Within r2SCAN, ScGe2 [Cmcm] is found to have a minimum over directions of the phonon-limited resistivity ρ at 300 K (r2SCAN, with SOC correction if any) of 13.58 μΩ-cm. Within r2SCAN, CuEr2Se [Cmcm, no. 63] is found to have a minimum over directions of the phonon-limited resistivity ρ at 300 K (r2SCAN, with SOC correction if any) of 31.03 μΩ-cm.